Cd<sub>2</sub>Hg<sub>3</sub>S<sub>3</sub>Se<sub>2</sub> (No. 160) was studied in MACE-MPA-0 (machine-learned potential), where its unit cell volume (hexagonal axes) equals 849.4 Å³ and its number of atoms in the cell equals 30.
Within DFT (r2SCAN), TiRu<sub>2</sub> (No. 11) is found to have a unit cell volume (Z = 16) of 680.2 Å³.
KNaAg<sub>2</sub>Se<sub>2</sub> (No. 164) was studied in PET-OMAD-S (machine-learned potential), where its unit cell volume equals 143.8 Å³ and its number of atoms in the cell equals 6.
orthorhombic CaHfO<sub>3</sub> (No. 62) was studied in r2SCAN+rVV10, where its unit cell volume (20 atoms) equals 251.8 Å³.
ScHfV<sub>2</sub>P<sub>2</sub> (No. 107) was studied in DFT (r2SCAN), where its unit cell volume (12 atoms) equals 181.1 Å³.
Within DFT-LDA, InGa3N4 (P-43m) is found to have a unit cell volume of 98.32 Å³ and a number of formula units Z of 1.
Within SevenNet-0 (machine-learned potential), WCo2Pt (P4/mmm) is found to have a unit cell volume (4 atoms) of 52.02 Å³ and a volume per atom of 13.01 Å³.
SrTiO<sub>3</sub> (No. 99) was studied in CHGNet 0.3.0 (machine-learned potential), where its unit cell volume equals 61.75 Å³ and its number of atoms in the cell equals 5.
As2KPZn4 (R-3m) was studied in r2SCAN+rVV10, where its unit cell volume (hexagonal axes, Z = 3) equals 497.8 Å³.
Cu<sub>2</sub>AuAg<sub>6</sub>Sn<sub>3</sub> (No. 12) was studied in DFT (r2SCAN), where its unit cell volume (Z = 2) equals 428.5 Å³.
Ag<sub>5</sub>AlSn<sub>2</sub> (No. 25) was studied in DFT (r2SCAN), where its unit cell volume equals 151.1 Å³, its number of atoms in the cell equals 8 and its volume per atom equals 18.89 Å³.
Zr2CN (R-3m) was studied in DFT (PBEsol), where its unit cell volume (hexagonal axes) equals 147.3 Å³ and its number of formula units Z equals 3.
Within DFT (PBE), IrSiB2P5 (P1) is found to have a unit cell volume of 128.5 Å³ and a number of formula units Z of 1.
Within DFT (PBE), TiGe<sub>2</sub>O<sub>6</sub> (No. 5) is found to have a unit cell volume (18 atoms) of 289.8 Å³.
Within r2SCAN+rVV10, Mg8Hg3MoTe12 (P1) is found to have a unit cell volume of 807.1 Å³ and a number of formula units Z of 1.
Fe<sub>2</sub>Al<sub>4</sub>O<sub>9</sub> (No. 165) was studied in hybrid DFT (HSE06), where its unit cell volume equals 270.6 Å³, its number of atoms in the cell equals 30 and its volume per atom equals 9.020 Å³.
CoAu3Sn4 (P-3m1) was studied in hybrid DFT (HSE06), where its unit cell volume (Z = 1) equals 167.0 Å³.
trigonal silver fulminate (AgNCO) (R-3) was studied in PBE0, where its unit cell volume (hexagonal axes) equals 1286 Å³ and its number of formula units Z equals 18.
NbW2ReS8 (P3m1) was studied in PBE+D3(BJ), where its unit cell volume equals 210.8 Å³ and its number of atoms in the cell equals 12.
Within DFT (PBE), Al<sub>3</sub>Sb<sub>2</sub>As (No. 156) is found to have a unit cell volume of 167.8 Å³ and a number of atoms in the cell of 6.
Within DFT (PBEsol), YCu<sub>2</sub>BiO<sub>2</sub>Se<sub>2</sub> (No. 35) is found to have a unit cell volume (48 atoms) of 782.2 Å³ and a volume per atom of 16.30 Å³.
Within DFT (r2SCAN), La<sub>2</sub>MgNi<sub>2</sub> (No. 127) is found to have a unit cell volume (Z = 2) of 226.5 Å³.
Within PET-OMat-S (machine-learned potential), BiFeTa<sub>2</sub>O<sub>8</sub> (No. 8) is found to have a unit cell volume (24 atoms) of 313.3 Å³.
TiRh<sub>2</sub>Al<sub>3</sub> (No. 123) was studied in r2SCAN+SOC, where its unit cell volume equals 85.15 Å³ and its number of formula units Z equals 1.